First-principles data

Calculations on As2Mg2Y [P-3m1] with DFT (r2SCAN) yield a DOS at the Fermi level of 0.29 per eV per atom.
Calculations on CoFe4 [Fmmm] with DFT (r2SCAN) yield a hyperbolic window width of 0.00 eV and an average interband dielectric loss factor ε″ over the 800–2500 nm band of 25.
With r²SCAN+rVV10, we obtain for CuO4Sc2 [P21/c] (remark: the magnetic order is undecided) a magnetization M of 0.14 Bohr magnetons per atom.
Calculations on Ca3As4 [Fdd2] with r²SCAN with spin–orbit coupling yield a valence-band spin-splitting energy of 0.00 meV, an energy separation of the spin-split conduction bands of 0.00 meV and a CB spin-splitting coefficient α of 0.14 eV Å.